MnNpF6 [Fm-3m] | r2SCAN+U | conduction-band density-of-states effective mass: 34 mₑ | electron effective density of states (Nc) at 300 K: 5.1e+21 cm⁻³ | spacing of the two lowest conduction bands in the spin channel of the CBM: 0.14 eV | DOS effective mass m*_DOS (holes): 34 mₑ | effective density of states in the valence band at 300 K: 5.1e+21 cm⁻³ | splitting between the top valence band and the next same-spin band: 0.00 eV
ZrVCo [Amm2] | r²SCAN | average volume per atom: 15.1 A^3/atom
Ca₂Rh₄SnSb₃ [P4̄m2, no. 115] | r²SCAN | real part of the dielectric constant at a wavelength of 633 nm: -5.1 | absorptive part ε2 of the complex permittivity for 633 nm light: 11
C2PN3Cl4 [Cmcm] | r2SCAN+rVV10 | calculated energy band gap: 3.93 eV
CaCr₄C₄ [I4/m, no. 87] | r²SCAN | bulk modulus B: 188 GPa
CdHgSeTe [Pmm2, no. 25] | r²SCAN | density: 6.697 g/cm^3 | average nearest-neighbor distance: 2.722 Å | unit cell dimension a: 4.511 Å | b-axis length: 4.516 Å | c: 6.324 Å | mean bond length between the Hg site and its 4 nearest neighbours: 2.765 Å
Sc₆Pt₅ [Immm, no. 71] | r2SCAN+rVV10 | elastic shear modulus: 44 GPa | Young's modulus: 117 GPa
Gd₄O₄Se₃ [Amm2, no. 38], 155Gd Mössbauer effect | r²SCAN | mean isomer shift δ with respect to a source in SmPd₃: 0.53 mm/s